| Crystal | Symmetry | Case | Theory | Result |
|---|---|---|---|---|
| Sr7Bi3O2 | I4/mmm, tetragonal | - | r2SCAN+rVV10 | heat capacity at constant volume (50 K) 145 J/(mol K); heat capacity at constant volume (100 K) 226 J/(mol K); heat capacity at constant volume (200 K) 274 J/(mol K); heat capacity at constant volume (298 K) 287 J/(mol K); heat capacity at constant volume (600 K) 296 J/(mol K); heat capacity at constant volume (1000 K) 298 J/(mol K) |
| Mg2HgCdS4 | I-42m, tetragonal | - | r2SCAN, harmonic, at constant volume | molar heat capacity at constant volume at 298 K (harmonic, r²SCAN) 180.8 J/(mol K) |
| MoNi2(001) surface | Cmcm, orthorhombic | thickness t = 4.2 Å | PBEsol+DMFT | γel 8.982 mJ/(mol K²) |
| SrLaNi8B2 | P6/mmm, hexagonal | - | r2SCAN | energy above the convex hull 1 meV per atom; energy of cohesion 4.91 eV per atom; density of states at the Fermi energy 0.31 per eV per atom; Sommerfeld constant without mass enhancement 8.9 mJ/(mol K²); crystallographic density Dx 7.76 g/cm3 |